Calculated properties

## TiNb2AlC2 (P6_3/mmc)
DFT (r2SCAN) results
unit cell volume: 156.8 Å³
number of atoms in the cell: 12
volume per atom: 13.07 Å³

## Na2Li6Ti12B32Cl (R-3m)
DFT (r2SCAN) results
unit cell volume (hexagonal axes, 159 atoms): 1585 Å³
volume per atom: 9.970 Å³

## C14H16O5 (P-1)
r²SCAN+rVV10 results
unit cell volume (70 atoms): 599.9 Å³
volume per atom: 8.570 Å³

## Sc2SbTe (Pmmn)
PET-OMAD-S (machine-learned potential) results
unit cell volume (8 atoms): 200.1 Å³
volume per atom: 25.01 Å³